Simulation summary

When Er<sub>3</sub>Tl<sub>4</sub> (R-3) is calculated with r2SCAN meta-GGA, the cell volume V (hexagonal axes, 42 atoms) is 1094 Å³.
When K<sub>2</sub>MgB<sub>7</sub>P<sub>9</sub> (P1) is calculated with r2SCAN+rVV10, the unit cell volume is 1186 Å³ and the number of atoms in the cell is 76.
When Mn3O2F2 (P-4m2) is calculated with r2SCAN+U, the volume of the conventional unit cell is 92.33 Å³ and the number of formula units Z is 1.
We ran MACE-MPA-0 (machine-learned potential) on Mg<sub>2</sub>Cu<sub>3</sub>S<sub>4</sub>Te (R3m) and found that its unit cell volume (hexagonal axes, Z = 3) is 653.5 Å³ and its volume per atom is 21.78 Å³.
When Sr<sub>2</sub>ZrGeO<sub>6</sub> (Fm-3m) is calculated with r2SCAN meta-GGA, the unit-cell volume (Z = 4) is 497.8 Å³.
We ran PET-MAD-S 1.6+D3(BJ) (machine-learned potential) on FrCuS (Cmcm) and found that its unit-cell volume is 414.7 Å³ and its number of formula units Z is 4.
We ran HSE06 hybrid DFT on cotunnite-type calcium hydride (Pnma) and found that its unit-cell volume is 142.6 Å³ and its number of formula units Z is 4.
We ran r2SCAN+U on inverse spinel nickel ferrite (Imma) and found that its unit cell volume is 291.8 Å³ and its number of formula units Z is 4.
We ran DFT (PBEsol) on BaNbS<sub>3</sub> (P6<sub>3</sub>/mmc) and found that its unit cell volume is 223.9 Å³ and its number of formula units Z is 2.
We ran r2SCAN meta-GGA on Y4HfN5 (I4/m) and found that its unit cell volume (Z = 2) is 277.7 Å³.
When MnFe5 (P6/mmm) is calculated with MEAM (force field), the unit cell volume (Z = 1) is 72.25 Å³.
When SrZrO3 (Pnma) is calculated with revPBE, the volume of the conventional unit cell is 287.8 Å³ and the number of atoms in the cell is 20.
When In5GaAs3P3 (P3m1) is calculated with PET-MAD-S 1.6 (machine-learned potential), the volume of the conventional unit cell is 313.7 Å³, the number of atoms in the cell is 12 and the volume per atom is 26.14 Å³.
We ran rev-vdW-DF2 on CdZnTe<sub>2</sub> (P-3m1) and found that its conventional cell volume is 248.8 Å³, its number of atoms in the cell is 8 and its volume per atom is 31.10 Å³.
We ran r2SCAN meta-GGA on NiCr<sub>2</sub>S<sub>4</sub> (C2/m) and found that its cell volume (Z = 2) is 225.7 Å³.
When silver bismuth telluride (I-42d) is calculated with r2SCAN meta-GGA, the volume of the unit cell (16 atoms) is 613.6 Å³ and the volume per atom is 38.35 Å³.
When potassium copper trichloride (Cmcm) is calculated with r2SCAN+U, the conventional cell volume (Z = 8) is 945.6 Å³ and the volume per atom is 23.64 Å³.
We ran PET-OMATPES (a learned potential that was trained on r2SCAN), at its own relaxed structure and not DFT's on orthorhombic silicon disulfide and found that its volume of the conventional unit cell (12 atoms) is 318.5 Å³.
We ran r2SCAN meta-GGA on MnWO4 (P2/c) (remark: not the ground state) and found that its unit cell volume is 137.2 Å³, its number of formula units Z is 2 and its volume per atom is 11.44 Å³.
When Li2WO4 (Fd-3m) is calculated with r2SCANh, the volume of the conventional unit cell is 598.6 Å³ and the number of atoms in the cell is 56.
We ran MACE-MPA-0 (machine-learned potential) on Ir<sub>2</sub>As<sub>2</sub>TeSe (P2<sub>1</sub>) and found that its unit cell volume is 231.0 Å³, its number of formula units Z is 2 and its volume per atom is 19.25 Å³.
We ran DFT (PBE) on BaCaZr<sub>2</sub>O<sub>6</sub> (P4/mmm) and found that its volume of the unit cell (10 atoms) is 146.0 Å³.
We ran HSE06+D3 on LuTeI (Pmmn) and found that its volume of the unit cell is 206.5 Å³ and its number of formula units Z is 2.
We ran r2SCAN+rVV10 on Ru<sub>2</sub>PdAl<sub>2</sub> (Fmm2) and found that its conventional cell volume (20 atoms) is 271.5 Å³ and its volume per atom is 13.57 Å³.
We ran DFT (PBEsol) on Ga<sub>3</sub>Pt (Pm-3n) and found that its cell volume V is 124.2 Å³ and its number of formula units Z is 2.
When BSi2As (I-42d) is calculated with PET-MAD-S 1.6 (machine-learned potential), the unit cell volume (16 atoms) is 259.7 Å³ and the volume per atom is 16.23 Å³.
We ran DFT (PBEsol) on MnCoIn (I4mm) and found that its cell volume V (6 atoms) is 86.95 Å³ and its volume per atom is 14.49 Å³.
We ran DFT (PBEsol) on Ag<sub>3</sub>NO<sub>4</sub> (P-43n) and found that its unit cell volume is 197.7 Å³ and its number of formula units Z is 2.
We ran vdW-DF-cx on In<sub>2</sub>NAs (R3m) and found that its unit-cell volume (hexagonal axes, 12 atoms) is 263.2 Å³.
When CdZnSe<sub>2</sub> (Amm2) is calculated with r2SCAN+D3(BJ), the unit cell volume is 177.4 Å³, the number of atoms in the cell is 8 and the volume per atom is 22.17 Å³.
We ran r2SCAN+rVV10 on Be3CrO5H (P-3m1) and found that its unit-cell volume is 147.2 Å³ and its number of formula units Z is 2.
When PtCu3 (Pm-3m) is calculated with BLYP, the unit cell volume (4 atoms) is 54.49 Å³.